First-principles data

[PBEsol+D3] BeSe2 in P63/mmc, external pressure of 2 GPa: density of states within about 0.2 eV of the Fermi level = 0.181 states/eV per atom, enthalpy relative to the Pnnm structure = 103.5 meV/atom